With r²SCAN, we obtain for LiVO$_2$(TeO$_3$) in P2$_1$2$_1$2$_1$ a bulk modulus of 40 GPa.